Calculated properties

r2SCAN gives CsK2Sb (space group Fm-3m) a unit-cell volume (16 atoms) of 644.6 Å³.

MACE-MPA-0 (machine-learned potential) gives TaNb3N4 (space group R-3m) a volume of the conventional unit cell (hexagonal axes) of 265.1 Å³, a number of formula units Z of 3 and a volume per atom of 11.04 Å³.

r2SCAN predicts that Cd2GeSe4 (space group C2, #5) has a unit cell volume (14 atoms) of 380.7 Å³.

r2SCAN gives Ba2AuAs (space group P21/m, #11) a cell volume of 272.2 Å³, a number of atoms in the cell of 8 and a volume per atom of 34.03 Å³.

r2SCAN predicts that Nb5VIrAu (space group Pmm2, #25) has a volume of the unit cell (8 atoms) of 134.6 Å³ and a volume per atom of 16.82 Å³.

r2SCAN gives SrCrSnAs2 (space group Pbcm, #57) a cell volume V (Z = 4) of 480.8 Å³.

HSE12s predicts that CN (space group Pnnm) has a cell volume (Z = 4) of 47.87 Å³.

MACE-MPA-0 (machine-learned potential) predicts that Y2SiTe (space group I41/amd, #141) has a unit cell volume (16 atoms) of 441.7 Å³.

PBEsol gives Ta5W (space group C2/m, #12) a cell volume V of 207.2 Å³ and a number of formula units Z of 2.

r2SCAN gives ErRuSi (space group Pnma, #62) a conventional cell volume (Z = 4) of 208.8 Å³ and a volume per atom of 17.40 Å³.

r2SCAN gives beta-iron monoboride a conventional cell volume of 64.96 Å³ and a number of atoms in the cell of 8.

r2SCAN gives HfOs4Pt (space group F-43m) a volume of the conventional unit cell of 384.0 Å³, a number of atoms in the cell of 24 and a volume per atom of 16.00 Å³.

PBE predicts that Cu2Al3 (space group P-3m1, #164) has a cell volume V (Z = 1) of 74.95 Å³ and a volume per atom of 14.99 Å³.

MACE-MPA-0 (machine-learned potential) gives Sc2Zr2Fe2Si3Ge (space group Cm, #8) a volume of the conventional unit cell of 325.7 Å³, a number of formula units Z of 2 and a volume per atom of 16.28 Å³.

r2SCAN predicts that Hf2ZrZnN (space group Cmcm, #63) has a unit cell volume of 330.8 Å³, a number of formula units Z of 4 and a volume per atom of 16.54 Å³.

r2SCAN predicts that Ti3Zr3C4 (space group P3m1) has a unit cell volume of 141.4 Å³, a number of formula units Z of 1 and a volume per atom of 14.14 Å³.

LDA predicts that MgCd2Zn3Se6 (space group P31m) has a volume of the unit cell (Z = 1) of 287.2 Å³.

r2SCAN predicts that TiFe5 (space group F-43m, #216) (remark: doubtful) has a unit cell volume (24 atoms) of 306.7 Å³.

PBEsol predicts that Nb2CN (space group P3m1, #156) has a unit cell volume (Z = 1) of 53.36 Å³.

PBE gives CuIn (space group Pm-3m, #221) a unit-cell volume (Z = 1) of 35.77 Å³.

MACE-MPA-0 (machine-learned potential) gives SnGeSi (space group Imm2) a volume of the conventional unit cell (Z = 4) of 307.2 Å³.

MACE-MPA-0 (machine-learned potential) predicts that Pt2CuAl4 (space group R-3m, #166) has a unit-cell volume (hexagonal axes) of 320.4 Å³ and a number of atoms in the cell of 21.

PET-OMAD-S (machine-learned potential) predicts that CdCuSi2P4 (space group I-4, #82) has a volume of the conventional unit cell (Z = 2) of 305.3 Å³.

PBE+D3(BJ) predicts that Mo3VS8 (space group P-6m2, #187) has a volume of the conventional unit cell of 204.8 Å³ and a number of atoms in the cell of 12.

LDA predicts that AgCuZnSiTe2Se2 (space group P1, #1) has a unit cell volume of 193.9 Å³ and a number of formula units Z of 1.

r2SCAN predicts that Ag2BeSnTe4 (space group I-4, #82) has a cell volume V of 485.1 Å³ and a number of atoms in the cell of 16.

MACE-MPA-0 (machine-learned potential) gives MoW3 (space group Cmcm, #63) a cell volume of 254.9 Å³ and a number of formula units Z of 4.

PBEsol gives Mg4Pt3AuAl2 (space group C2, #5) a conventional cell volume (20 atoms) of 350.7 Å³ and a volume per atom of 17.54 Å³.

r2SCAN predicts that vanadium aluminum carbide (V2AlC) (space group R-3m, #166) has a unit cell volume (hexagonal axes) of 144.9 Å³, a number of formula units Z of 3 and a volume per atom of 12.08 Å³.

r²SCAN+rVV10 gives InGe3Te (space group R-3m, #166) a volume of the conventional unit cell (hexagonal axes) of 824.7 Å³ and a number of formula units Z of 6.

r²SCAN+U predicts that iron(III) oxide (Fe2O3) (space group P-1, #2) has a unit-cell volume (20 atoms) of 218.8 Å³.

PBEsol predicts that Sr3Mn2O5 (space group Immm) has a cell volume V of 277.3 Å³ and a number of atoms in the cell of 20.